Simulation summary

Calculations on monoclinic NaV2SbO8 (C2/m) with HSE06 yield a theoretical smallest valence-to-conduction band separation at the same k-point of 4.54 eV, a theoretical E_g (with SOC) of 4.24 eV and a theoretical SOC-corrected minimum direct gap of 4.54 eV.
Calculations on tetragonal MgGa2GeN4 (I-42m) (T = 600 K) with r2SCAN yield a phonon frequency below which 50% of the heat is carried of 98 cm-1 and a phonon frequency below which 90% of the heat is carried of 179 cm-1.
With HSE06, we obtain for trigonal PbPtTeO6 (P-31c) a theoretical bandgap energy of 3.18 eV.
Calculations on the Pt–Te complex (Pt_Si–Te_Si) in diamond cubic silicon with HSE06 (remark: at or just beyond a band edge in HSE06) yield a transition level ε(0/-) measured from the VBM of 1.17 eV and a transition level ε(0/-) measured down from the CBM of -0.02 eV.
With r2SCAN+rVV10, we obtain for monoclinic CaGe2Br6 (C2/m) a theoretical bandgap energy of 2.76 eV.
With r2SCAN, we obtain for Cs2MgU3O12 (R-3m) a μ_0M_s of 0.043 T and a spin polarisation P(E_F) of -38 %.
With PET-OMat-S (machine-learned potential), we obtain for cubic HfFeCo4 (F-43m) a Voigt–Reuss–Hill shear modulus of 50.68 GPa, a modulus of elasticity (Hill average) of 138.0 GPa, an elastic stiffness c11 of 224.0 GPa, an elastic stiffness c12 of 136.3 GPa, an elastic stiffness c44 of 55.83 GPa and a Poisson's ratio (Hill) of 0.361.
Calculations on orthorhombic CsLi2Cl2F (Cmcm) with r2SCAN+rVV10 yield an E_above_hull of 71 meV per atom, a crystal binding energy relative to isolated atoms of 3.74 eV per atom and a density of 2.78 g/cc.
Calculations on trigonal Mo2SSe2Te (P3m1) with rev-vdW-DF2 yield an electron band mass of 0.68 m_0.
Calculations on monoclinic Ba6RhPdAg2 (P21/c) with r2SCAN yield an electric field gradient V_zz at Rh of -0.99 ×10²¹ V/m², an electric field gradient asymmetry η at the rhodium nucleus of 0.75, an electric field gradient V_zz at Pd of -1.55 ×10²¹ V/m², an electric field gradient asymmetry η at the palladium nucleus of 0.37, an abs(C_Q) for Pd of 24.8 MHz and a highest zero-field quadrupole resonance frequency of the Pd nuclei of 7.24 MHz.
With r2SCAN, we obtain for tetragonal Ba4Sn3O10 (I4/mmm) (T = 600 K) a median mean free path (MFP) of heat-conducting phonons of 10 nm, a median group velocity v_g of the heat carriers of 2.9 km s⁻¹ and a median heat-carrier lifetime of 3.8 ps.
With HSE06, we obtain for Mg2Cd2Sn2Se5S (Cm) a theoretical bandgap energy of 0.70 eV.